- Cr2RhS4 (space group Fd-3m): r²SCAN net moment 0.5 μB per atom